Computed values

PBE gives HfSnO4 (P21212) a unit cell volume of 148.9 Å³ and a number of atoms in the cell of 12. r2SCAN+rVV10 gives Ca₄Sn₃Te₇ (R3̄m) a unit cell volume (hexagonal axes, 42 atoms) of 1346 Å³.